Computed values

Compound; Space group; Functional; m_L(Co) with spins along the c direction [μ_B]
orthorhombic La3Co2Sn7; Cmmm, No. 65; r²SCAN + spin-orbit coupling; 0.056